Computed values

[r2SCAN] Nd3AlGe3 (space group Imm2): bulk modulus = 77 GPa